Compound; Space group; System; Functional; Result
Ta7Ru6B8; P6/m; -; DFT-r2SCAN; "principal EFG component V_zz at the Ru site 8.05 ×10²¹ V/m²; η_Q(Ru) 0.92; magnitude of e²qQ/h at the Ru site 89.5 MHz; highest-frequency Ru NQR line 24.0 MHz"
Sc2NiPt2Zn; Ibam; -; DFT-r2SCAN; atomic volume 16.7 Å³ per atom
Cu3Ag3Sn2; Pmm2; 1 + 1 superlattice; DFT-HSE06; theoretical bandgap 0.00 eV
Ba3OsO7; P4/mbm; -; DFT-r2SCAN; heat of formation -2.23 eV/atom